DFT results

DFT-r2SCAN gives In3O7P (R3m) an electrons per atom (filled shells, O 2p) of 5.0 and a band centre from the valence band top (filled shells, O 2p) of -2.05 eV.

DFT-r2SCAN predicts that GaNaO8W2 (P2/c) has an electrons per atom (filled shells, Ga 4s) of 0.5, a band centre from the valence band top (filled shells, Ga 4s) of -5.88 eV, an electrons per atom (filled shells, Ga 4p) of 0.7, a band centre from the valence band top (filled shells, Ga 4p) of -3.88 eV, an electrons per atom (filled shells, W 5d) of 3.0 and a band centre from the valence band top (filled shells, W 5d) of -3.87 eV.

DFT-r2SCAN predicts that Al9MnSr (P63/mmc) has an electrons per atom (filled shells, Mn 3d) of 6.2, a band centre from the Fermi level (filled shells, Mn 3d) of -1.88 eV, an electrons per atom (filled shells, Al 3p) of 2.2 and a band centre from the Fermi level (filled shells, Al 3p) of -3.59 eV.

r²SCAN+U predicts that CrMoO6Ti (P42nm) has an electrons per atom (filled shells, O 2p) of 4.9 and a band centre from the valence band top (filled shells, O 2p) of -3.65 eV.

DFT-r2SCAN gives AgF6GeLi (P-31c) an electrons per atom (filled shells, F 2p) of 5.6 and a band centre from the valence band top (filled shells, F 2p) of -4.40 eV.

DFT-r2SCAN predicts that MgSc2Se4 spinel has an electrons per atom (filled shells, Sc 3d) of 1.6, an electrons per atom (filled shells, Se 4p) of 5.0 and a band centre from the valence band top (filled shells, Se 4p) of -2.05 eV.

DFT-r2SCAN gives MgHgPtO4 (Imma) an electrons per atom (filled shells, Hg 5d) of 9.9, a band centre from the valence band top (filled shells, Hg 5d) of -5.51 eV, an electrons per atom (filled shells, Pt 5d) of 7.7, a band centre from the valence band top (filled shells, Pt 5d) of -3.58 eV, an electrons per atom (filled shells, O 2p) of 5.1 and a band centre from the valence band top (filled shells, O 2p) of -3.49 eV.

r²SCAN+rVV10 predicts that BBe2F2H4NO3 (R3) has an electrons per atom (filled shells, O 2p) of 5.0, a band centre from the valence band top (filled shells, O 2p) of -2.64 eV, an electrons per atom (filled shells, F 2p) of 5.7 and a band centre from the valence band top (filled shells, F 2p) of -1.85 eV.

r²SCAN+rVV10 predicts that Fr2I6KSb (Fm-3m) has an electrons per atom (filled shells, K 3p) of 6.0, a band centre from the valence band top (filled shells, K 3p) of -13.05 eV, an electrons per atom (filled shells, Sb 5s) of 2.0, a band centre from the valence band top (filled shells, Sb 5s) of -7.81 eV, an electrons per atom (filled shells, Sb 5p) of 2.4 and an electrons per atom (filled shells, I 5p) of 5.5.

r²SCAN+rVV10 gives La2U2Se9 (Pmma) an electrons per atom (filled shells, La 5d) of 1.8, an electrons per atom (filled shells, La 4f) of 0.2, a band centre from the Fermi level (filled shells, La 4f) of -1.86 eV, an electrons per atom (filled shells, U 6d) of 2.5, an electrons per atom (filled shells, U 5f) of 2.8 and a band centre from the Fermi level (filled shells, U 5f) of -0.95 eV.

r²SCAN+rVV10 gives AuSbTe (P21/c) an electrons per atom (filled shells, Au 5d) of 9.6, a band centre from the Fermi level (filled shells, Au 5d) of -4.79 eV, an electrons per atom (filled shells, Sb 5s) of 1.8, a band centre from the Fermi level (filled shells, Sb 5s) of -9.27 eV, an electrons per atom (filled shells, Sb 5p) of 3.1 and a band centre from the Fermi level (filled shells, Sb 5p) of -3.40 eV.

r²SCAN+rVV10 predicts that Hg2TeBr3 (P21/c) has an electrons per atom (filled shells, Hg 5d) of 10, a band centre from the valence band top (filled shells, Hg 5d) of -5.90 eV, an electrons per atom (filled shells, Te 5s) of 1.9, a band centre from the valence band top (filled shells, Te 5s) of -10.85 eV, an electrons per atom (filled shells, Te 5p) of 4.1 and a band centre from the valence band top (filled shells, Te 5p) of -2.40 eV.

r²SCAN+rVV10 predicts that C14H19IN2 (P-1) has an electrons per atom (filled shells, C 2p) of 2.9, a band centre from the valence band top (filled shells, C 2p) of -5.14 eV, an electrons per atom (filled shells, H 1s) of 0.7, a band centre from the valence band top (filled shells, H 1s) of -5.68 eV, an electrons per atom (filled shells, N 2p) of 3.0 and a band centre from the valence band top (filled shells, N 2p) of -6.49 eV.

r²SCAN+rVV10 gives LiBC2O4F2·2H2O (P21/c) an electrons per atom (filled shells, H 1s) of 0.3, a band centre from the valence band top (filled shells, H 1s) of -6.59 eV, an electrons per atom (filled shells, B 2p) of 0.9, a band centre from the valence band top (filled shells, B 2p) of -6.85 eV, an electrons per atom (filled shells, C 2p) of 1.9 and a band centre from the valence band top (filled shells, C 2p) of -6.46 eV.

r²SCAN+rVV10 predicts that C7H4N3OTl (P21/c) has an electrons per atom (filled shells, Tl 6s) of 1.8, a band centre from the valence band top (filled shells, Tl 6s) of -3.28 eV, an electrons per atom (filled shells, Tl 6p) of 0.6, a band centre from the valence band top (filled shells, Tl 6p) of -3.53 eV, an electrons per atom (filled shells, C 2p) of 2.6 and a band centre from the valence band top (filled shells, C 2p) of -5.30 eV.

DFT-r2SCAN predicts that Co2GeMn4Si (P-4m2) has an electrons per atom (filled shells, Mn 3d) of 5.8, a band centre from the Fermi level (filled shells, Mn 3d) of -3.12 eV, an electrons per atom (filled shells, Co 3d) of 8.0, a band centre from the Fermi level (filled shells, Co 3d) of -2.12 eV, an electrons per atom (filled shells, Ge 4s) of 1.5 and a band centre from the Fermi level (filled shells, Ge 4s) of -10.13 eV.

DFT-r2SCAN predicts that AlCu4ScTiZn (P4/mmm) has an electrons per atom (filled shells, Zn 3d) of 10, a band centre from the Fermi level (filled shells, Zn 3d) of -7.31 eV, an electrons per atom (filled shells, Al 3p) of 2.9 and a band centre from the Fermi level (filled shells, Al 3p) of -3.00 eV.

DFT-r2SCAN gives In3Ni4Y2 (Cmce) an electrons per atom (filled shells, In 5p) of 2.4 and a band centre from the Fermi level (filled shells, In 5p) of -3.01 eV.

r²SCAN+rVV10 predicts that Sb2Se5Sn2 (P-3m1) has an electrons per atom (filled shells, Sn 5s) of 1.9, a band centre from the valence band top (filled shells, Sn 5s) of -6.02 eV, an electrons per atom (filled shells, Sn 5p) of 1.8, an electrons per atom (filled shells, Sb 5s) of 1.9, a band centre from the valence band top (filled shells, Sb 5s) of -8.83 eV and an electrons per atom (filled shells, Sb 5p) of 2.5.

DFT-r2SCAN predicts that Gd2O12S3 (R-3c) has an electrons per atom (filled shells, Gd 5d) of 1.1, a band centre from the valence band top (filled shells, Gd 5d) of -4.01 eV, an electrons per atom (filled shells, Gd 4f) of 7.1, a band centre from the valence band top (filled shells, Gd 4f) of -2.27 eV, an electrons per atom (filled shells, S 3p) of 1.2 and a band centre from the valence band top (filled shells, S 3p) of -6.01 eV.

DFT-r2SCAN predicts that As5La3O12 (I-43m) has an electrons per atom (filled shells, As 4p) of 1.7, a band centre from the valence band top (filled shells, As 4p) of -3.86 eV, an electrons per atom (filled shells, O 2p) of 4.8 and a band centre from the valence band top (filled shells, O 2p) of -3.12 eV.

DFT-r2SCAN gives ReRuV4 (P4/mmm) an electrons per atom (filled shells, V 3d) of 3.9, a band centre from the Fermi level (filled shells, V 3d) of -2.12 eV, an electrons per atom (filled shells, Re 5d) of 6.0, a band centre from the Fermi level (filled shells, Re 5d) of -3.04 eV, an electrons per atom (filled shells, Ru 4d) of 7.3 and a band centre from the Fermi level (filled shells, Ru 4d) of -3.44 eV.

DFT-r2SCAN predicts that Mo4InAlC2 (P-6m2) has an electrons per atom (filled shells, Mo 4d) of 5.2, a band centre from the Fermi level (filled shells, Mo 4d) of -3.42 eV, an electrons per atom (filled shells, In 5s) of 1.0, a band centre from the Fermi level (filled shells, In 5s) of -6.56 eV, an electrons per atom (filled shells, In 5p) of 2.1 and a band centre from the Fermi level (filled shells, In 5p) of -4.06 eV.

r²SCAN+rVV10 gives Y2(CO3)2(C2O4)·2H2O (Cmcm) an electrons per atom (filled shells, O 2p) of 4.8 and a band centre from the valence band top (filled shells, O 2p) of -2.98 eV.